Calculated properties

| Crystal | Symmetry | Method | Remark | Result |
|---|---|---|---|---|
| Cr5 O16 V3 | P1, #1 | r²SCAN+U | - | volume of the unit cell (24 atoms) 234.2 Å³ |
| Ga2 Ge1 Mn1 N4 | Pmn2₁, #31 | DFT-HSE06 | - | conventional cell volume 187.0 Å³; number of atoms in the cell 16 |
| As3 Cu1 La2 Pt4 | P4̄m2, #115 | DFT-r2SCAN | - | volume of the conventional unit cell (10 atoms) 192.9 Å³ |
| As1 Cd2 I1 | P3m1, #156 | SevenNet-0 (machine-learned potential) | - | unit-cell volume (Z = 1) 145.3 Å³; volume per atom 36.32 Å³ |
| HfSTe | R-3m | rev-vdW-DF2 | - | cell volume V (hexagonal axes) 472.7 Å³; number of atoms in the cell 18; volume per atom 26.26 Å³ |
| Li4Zn3 | P6/mmm | DFT-r2SCAN | - | unit cell volume 109.7 Å³; number of atoms in the cell 7 |
| La4 O12 Ti3 | R3̄, #148 | DFT-HSE06 | - | volume of the conventional unit cell (hexagonal axes, 57 atoms) 696.5 Å³ |
| Mo1 Ni1 P2 Sr1 | I4̄m2, #119 | PET-OMat-S (machine-learned potential) | - | cell volume V (10 atoms) 185.2 Å³ |
| Bi2 Mo4 O16 Ra1 | C2/c, #15 | r²SCAN+rVV10 | - | unit-cell volume 1328 Å³; number of atoms in the cell 92; volume per atom 14.43 Å³ |
| In2 S1 Te1 | Fmmm, #69 | MACE-MPA-0 (machine-learned potential) | - | unit cell volume 997.8 Å³; number of formula units Z 8; volume per atom 31.18 Å³ |
| Hg1 Mg1 Se1 Te1 | R3m, #160 | DFT-PBEsol | - | unit cell volume (hexagonal axes) 739.8 Å³; number of formula units Z 6 |
| Ag1 Cu1 S1 | C2/m, #12 | r²SCAN+D3(BJ) | - | unit-cell volume 192.7 Å³; number of formula units Z 4 |
| C3 Ta3 Ti1 W2 | P3m1, #156 | DFT-PBEsol | - | unit cell volume 117.0 Å³; number of formula units Z 1 |
| KLiNb2O6 | R3 | SevenNet-0 (machine-learned potential) | - | cell volume (hexagonal axes) 394.6 Å³; number of formula units Z 3 |
| B4 K1 Na7 O10 | P1, #1 | MACE-MPA-0 (machine-learned potential) | - | volume of the conventional unit cell 273.1 Å³; number of formula units Z 1 |
| F48 Ir1 Sb7 Te16 | P1, #1 | r²SCAN+rVV10 | - | volume of the unit cell 1322 Å³; number of formula units Z 1; volume per atom 18.36 Å³ |
| Ga2 Sr1 Y1 Zn2 | P3̄m1, #164 | DFT-r2SCAN | - | volume of the conventional unit cell (6 atoms) 134.0 Å³ |
| Pb2 S1 Te1 | P2/m, #10 | DFT-PBEsol | - | cell volume V 118.9 Å³; number of atoms in the cell 4 |
| Ge1 Mo1 O6 Si1 Sn1 | R3, #146 | rVV10 | - | cell volume (hexagonal axes) 432.8 Å³; number of formula units Z 3 |
| Bi2 O3 | P2₁/c, #14 | DFT-r2SCAN | - | conventional cell volume 674.8 Å³; number of formula units Z 8; volume per atom 16.87 Å³ |
| Cd4 S3 Se1 | Pmm2, #25 | DFT-PBEsol | - | cell volume 204.1 Å³; number of formula units Z 1 |
| LiB18N18 | C2/m | r²SCAN+D4 | - | conventional cell volume (74 atoms) 643.1 Å³ |
| L12 Cu₃Au | - | vdW-DF3-opt2 | - | conventional cell volume 52.84 Å³; number of atoms in the cell 4 |
| In1 N2 Sc1 | Pmmm, #47 | DFT (LDA) | - | cell volume 138.5 Å³; number of formula units Z 3 |
| pyrite FeS2 | Pa-3 | DFT-PBE | - | conventional cell volume (12 atoms) 157.8 Å³ |
| Ge3 N8 Si3 | P6̄, #174 | PET-OMat-S+D3(BJ) (machine-learned potential) | - | volume of the unit cell (14 atoms) 159.7 Å³; volume per atom 11.41 Å³ |
| O3 Ru1 Sr1 | I4/mcm, #140 | DFT-PBE | doubtful | conventional cell volume (20 atoms) 249.4 Å³; volume per atom 12.47 Å³ |
| Cu2 Mg1 Pt1 | P4/mmm, #123 | DFT-HSE06 | - | unit cell volume 55.26 Å³; number of atoms in the cell 4 |
| Ga2 Sc1 Zn1 | R3̄m, #166 | DFT-r2SCAN | - | unit cell volume (hexagonal axes) 212.0 Å³; number of formula units Z 3; volume per atom 17.67 Å³ |
| spinel CdAl₂S₄ | Fd3̄m, #227 | DFT-r2SCAN | - | cell volume (Z = 8) 1090 Å³ |
| Cu1 Ga4 Y1 | Cmcm, #63 | DFT-r2SCAN | - | cell volume (24 atoms) 417.8 Å³; volume per atom 17.41 Å³ |
| Mg1 Zn2 Zr1 | Amm2, #38 | PET-OMAD-S (machine-learned potential) | - | cell volume V (Z = 2) 140.9 Å³ |